Task: estimate the BEEF-vdW result for mercury telluride (HgTe) (F$\bar{4}$3m).
Answer: volume of the conventional unit cell (8 atoms) 306.6 Å³

Task: estimate the r²SCAN result for K2Cu3InF12 (C2/m).
Answer: cell volume V (36 atoms) 536.0 Å³

Q: What does r²SCAN+rVV10 give for Y$_{4}$BiSe$_{2}$ (yttrium bismuth selenide) (Cmcm)?
A: The conventional cell volume is 752.9 Å³, the number of atoms in the cell is 28 and the volume per atom is 26.89 Å³.

Q: What does GGA-PBEsol give for Ta2WCo12 (I4/m)?
A: The cell volume is 341.0 Å³ and the number of formula units Z is 2.

Task: estimate the GGA-PBEsol result for HfSi5N8 (R-3m).
Answer: unit cell volume (hexagonal axes, Z = 3) 385.1 Å³

Q: What does MACE-MPA-0 (machine-learned potential) give for ordered Si$_{0.5}$Ge$_{0.5}$ (R$\bar{3}$m)?
A: The volume of the conventional unit cell (hexagonal axes) is 260.2 Å³ and the number of atoms in the cell is 12.

Task: estimate the PET-OMAD-S (machine-learned potential) result for mazorite (Ba$_{3}$P$_{2}$O$_{8}$).
Answer: conventional cell volume (hexagonal axes) 566.5 Å³ and number of formula units Z 3

Q: What does MS2 give for Sb$_{4}$SiS$_{8}$ (F$\bar{4}$3m)?
A: The volume of the conventional unit cell is 1331 Å³ and the number of atoms in the cell is 52.

Task: estimate the BLYP result for NaCl-type potassium bromide.
Answer: unit cell volume (8 atoms) 316.7 Å³

Q: What does r²SCAN give for Y$_{3}$ScP$_{4}$ (yttrium scandium phosphide) (P2/c)?
A: The volume of the conventional unit cell is 351.0 Å³ and the number of atoms in the cell is 16.

Q: What does PET-OMat-S (machine-learned potential) give for NbRuNiAl (I-4m2)?
A: The unit-cell volume is 114.4 Å³ and the number of atoms in the cell is 8.

Task: estimate the r²SCAN result for CaZn$_{2}$ intermetallic (Imma).
Answer: volume of the conventional unit cell (12 atoms) 247.2 Å³

Task: estimate the GGA-PBEsol result for MnFeCo$_{6}$ intermetallic (Cmmm) (remark: doubtful).
Answer: conventional cell volume 165.5 Å³, number of atoms in the cell 16 and volume per atom 10.35 Å³

Task: estimate the GGA-PBE result for β-cristobalite silica (Fd$\bar{3}$m).
Answer: cell volume 415.2 Å³, number of atoms in the cell 24 and volume per atom 17.30 Å³

Task: estimate the GGA-PBEsol result for LuCo2Ni (P4/mmm).
Answer: unit-cell volume 52.93 Å³ and number of formula units Z 1

Q: What does GGA-PBEsol give for CoPd$_{3}$Fe$_{2}$ intermetallic (Amm2)?
A: The conventional cell volume (Z = 2) is 156.9 Å³.